{"compound": "MgIn2Te4", "space_group": "P-42m", "method": "PBEsol", "volume of the conventional unit cell [Å³]": 241.8, "number of formula units Z": 1}